Computed values

We ran r2SCAN on sodalite-type Sr4Al6WO16 (I-43m, No. 217) (remark: signs depend on the cell's orientation) and found that its second-order NLO tensor element d14 is 0.21 pm/V.

We ran r2SCAN on HfZrSeS5 (Pm, No. 6) (remark: signs depend on the cell's orientation) and found that its second-order NLO tensor element d11 is -97.3 pm/V, its second-order NLO tensor element d31 is 5.59 pm/V, its second-order NLO tensor element d12 is -5.52 pm/V, its second-order NLO tensor element d33 is -5.19 pm/V, its second-order NLO tensor element d13 is 4.11 pm/V and its second-order NLO tensor element d32 is -2.03 pm/V.

We ran r2SCAN on Ag2MgSiSe3S (Cm) (remark: signs depend on the cell's orientation) and found that its second-order NLO tensor element d32 is 7.89 pm/V, its second-order NLO tensor element d31 is -6.44 pm/V, its second-order NLO tensor element d13 is -2.84 pm/V, its second-order NLO tensor element d11 is 2.51 pm/V, its second-order NLO tensor element d12 is -1.23 pm/V and its second-order NLO tensor element d33 is -0.57 pm/V.

We ran r2SCAN on BaSrAuAs (F-43m, No. 216) (remark: signs depend on the cell's orientation) and found that its second-order NLO tensor element d14 is -41.3 pm/V.

When rubidium difluoroiodate (Pca2_1, No. 29) is calculated with r2SCAN (remark: signs depend on the cell's orientation), the second-order NLO tensor element d33 is -5.21 pm/V, the second-order NLO tensor element d32 is -0.70 pm/V and the second-order NLO tensor element d31 is -0.10 pm/V.

When zinc-blende ZnS is calculated with r2SCAN (remark: signs depend on the cell's orientation), the second-order NLO tensor element d14 is 9.97 pm/V.

When Ca2GaRhO5 (Cmc21) is calculated with r2SCAN (remark: signs depend on the cell's orientation), the second-order NLO tensor element d33 is 2.42 pm/V, the second-order NLO tensor element d32 is 2.39 pm/V and the second-order NLO tensor element d31 is -2.28 pm/V.

We ran r2SCAN on Ca2VO3(AsO4) (Cm) (remark: signs depend on the cell's orientation) and found that its second-order NLO tensor element d11 is 7.50 pm/V, its second-order NLO tensor element d31 is -2.40 pm/V, its second-order NLO tensor element d32 is 0.48 pm/V, its second-order NLO tensor element d33 is -0.32 pm/V, its second-order NLO tensor element d12 is -0.09 pm/V and its second-order NLO tensor element d13 is 0.04 pm/V.

We ran r2SCAN on PdB2O4 (I-42d, No. 122) (remark: signs depend on the cell's orientation) and found that its second-order NLO tensor element d14 is -0.38 pm/V.

When silver aluminum sulfide (Pna2_1, No. 33) is calculated with r2SCAN (remark: signs depend on the cell's orientation), the second-order NLO tensor element d33 is -4.59 pm/V, the second-order NLO tensor element d32 is 1.76 pm/V and the second-order NLO tensor element d31 is 1.29 pm/V.